{"compound": "BaSn4Sb2", "space_group": "R-3m", "method": "r²SCAN+rVV10", "cell volume V (hexagonal axes) [Å³]": 676.8, "number of formula units Z": 3}
{"compound": "AuCu", "space_group": "Pmma", "method": "r²SCAN", "cell volume V [Å³]": 58.08, "number of formula units Z": 2}
{"compound": "CoRuIr6", "space_group": "P4/mmm", "method": "r²SCAN", "cell volume V (Z = 1) [Å³]": 110.3}
{"compound": "AgAuO2", "space_group": "P-3m1", "method": "PBEsol", "cell volume V [Å³]": 53.50, "number of formula units Z": 1, "volume per atom [Å³]": 13.37}
{"compound": "Si2Se", "space_group": "Cmcm", "method": "r²SCAN", "cell volume V (12 atoms) [Å³]": 282.8, "volume per atom [Å³]": 23.57}
{"compound": "KCdP", "space_group": "P6_3/mmc", "method": "PET-OMat-S (machine-learned potential)", "cell volume V (Z = 2) [Å³]": 173.7}
{"compound": "ZrTaSi", "space_group": "P4/nmm", "method": "PBEsol", "cell volume V [Å³]": 106.6, "number of formula units Z": 2, "volume per atom [Å³]": 17.77}
{"compound": "W2MoSi6", "space_group": "I4/mmm", "method": "PET-OMat-S (machine-learned potential)", "cell volume V (Z = 2) [Å³]": 245.5}
{"compound": "IrRu2", "space_group": "I4/mcm", "method": "PET-OMat-S (machine-learned potential)", "cell volume V [Å³]": 181.9, "number of atoms in the cell": 12}
{"compound": "Cs2LuInI6", "space_group": "I4/mmm", "method": "r²SCAN", "cell volume V [Å³]": 990.4, "number of atoms in the cell": 20}
{"compound": "Rb2KAt3", "space_group": "P-3m1", "method": "PET-MAD-S 1.6 (machine-learned potential)", "cell volume V (Z = 1) [Å³]": 328.9}
{"compound": "CSi3", "space_group": "R3m", "method": "PET-OMat-S (machine-learned potential)", "cell volume V (hexagonal axes) [Å³]": 178.0, "number of atoms in the cell": 12}
{"compound": "lithium thiogallate", "space_group": "Pna2_1", "method": "HSE06", "cell volume V [Å³]": 322.4, "number of atoms in the cell": 16, "volume per atom [Å³]": 20.15}
{"compound": "cubic barium stannate", "method": "vdW-DF-cx", "cell volume V [Å³]": 72.29, "number of atoms in the cell": 5}
{"compound": "Fe2AsSb", "space_group": "Amm2", "method": "PBEsol", "cell volume V [Å³]": 359.8, "number of formula units Z": 6}
{"compound": "CuNb2Sb3", "space_group": "P-4m2", "method": "vdW-DF2", "cell volume V (Z = 1) [Å³]": 134.9}
{"compound": "scandium niobate", "space_group": "P-4m2", "method": "PBEsol", "cell volume V (6 atoms) [Å³]": 62.29, "volume per atom [Å³]": 10.38}
{"compound": "LaYNi2Te5", "space_group": "C2", "method": "r²SCAN+rVV10", "cell volume V (Z = 16) [Å³]": 3650, "volume per atom [Å³]": 25.35}
{"compound": "KTi2As2H", "space_group": "P4/mmm", "method": "r²SCAN+rVV10", "cell volume V (Z = 1) [Å³]": 117.4}
{"compound": "ordered Ba0.25Ca0.75Se", "space_group": "P4/mmm", "method": "PBEsol", "cell volume V [Å³]": 225.3, "number of atoms in the cell": 8}
{"compound": "ZrNbN2", "space_group": "P-6m2", "method": "PBE", "cell volume V [Å³]": 45.46, "number of formula units Z": 1}
{"compound": "Ti2GeSi", "space_group": "P4/mmm", "method": "LDA", "cell volume V (4 atoms) [Å³]": 57.32}
{"compound": "delta-tungsten mononitride", "space_group": "P-6m2", "method": "PBE", "cell volume V [Å³]": 20.65, "number of atoms in the cell": 2, "volume per atom [Å³]": 10.32}
{"compound": "ordered Hf0.5Ti0.5O2", "space_group": "I4_1/amd", "method": "PBEsol", "cell volume V (24 atoms) [Å³]": 238.3}